Computed values

Task: estimate the r²SCAN + SOC result for holes in WAl5 (space group P6322) (remark: The undoped crystal's own electrons and holes change the coefficient by 10 μV/K or more up to 10²¹ per cm³ at 300 K, up to 10²¹ at 600 K and up to 10²¹ at 900 K, and the second set's often at heavier doping and lower temperature too. Those values, of which some even have their sign reversed, hang on the overlap, and on giving electrons and holes the same relaxation time. HSE06 gives these bands no gap).
Answer: Seebeck coefficient at 300 K (doping 1e+18 per cm³) -1 μV/K, Seebeck coefficient at 300 K (doping 1e+19 per cm³) -1 μV/K and Seebeck coefficient at 300 K (doping 1e+20 per cm³) -1 μV/K

Q: What does r²SCAN + SOC give for hole carriers in CaHfO3 (space group R-3, #148)?
A: The Seebeck coefficient at 300 K (doping 1e+18 per cm³) is 789 μV/K, the Seebeck coefficient at 300 K (doping 1e+19 per cm³) is 591 μV/K, the Seebeck coefficient at 300 K (doping 1e+20 per cm³) is 393 μV/K and the Seebeck coefficient at 300 K (doping 1e+21 per cm³) is 202 μV/K.